Q: What does r2SCAN give for HfAu6Zn5 [P2/m, monoclinic]?
A: The energy above hull is 44 meV/atom, the cohesive energy is 3.13 eV/atom, the states at Fermi level is 0.26 per eV per atom, the unenhanced Sommerfeld coefficient is 7.4 mJ/(mol K²), the density is 14.27 g/cm³ and the formation energy with spin-orbit coupling is -0.282 eV/atom.